Compound & Symmetry & Method & Result \\
\hline
Ca3MgTa2N6 & C2/m, #12 & HSEsol & E_form -1.37 eV per atom \\
Ta3V2W4 & P-3m1, #164 & r2SCAN meta-GGA & average QTAIM atomic volume of Ta 15.4 Å^3; average QTAIM atomic volume of V 10.6 Å^3; average QTAIM atomic volume of W 19.0 Å^3 \\
InS & P63/mmc & a model fitted to full electron-phonon transport (PBEsol, on bands fitted to HSE06's) & p-type PF_max (averaged over directions, model fitted to full electron-phonon matrix elements) 6.5 μW/(cm K²) \\
CaLa2Se4 & Fd-3m, #227 & r2SCAN+rVV10 shifted to the HSE06 gap & photon energy at which the direct absorption coefficient reaches 10 μm⁻¹ 3.37 eV; direct optical absorption coefficient α at λ = 589 nm 0.00 per μm; limiting efficiency of a 0.5-micrometre-thick solar cell based on the direct absorption spectrum 2.9 % \\